## Ge9LiRb3 (P4)
DFT (r2SCAN) results
strain at the best match to Si(001) that keeps its symmetry: 1.6 %
smallest cell that fits Si(001) within 2%: 59 Å²
strain at the best simple match to Si(001) that keeps its symmetry: 1.6 %
strain at the best simple match to Si(001): 1.6 %